Calculated properties

sodium hydrosulfide (NaSH) (space group R3m, no. 160); r²SCAN; ion-clamped dielectric constant (r²SCAN): 3.18
barium hexagallate (BaGa12O19) (space group P63mc, no. 186); r²SCAN; mass per unit volume: 6.32 g cm⁻³; decomposition energy (negative if stable): 0 meV atom⁻¹; cohesive energy: 4.99 eV atom⁻¹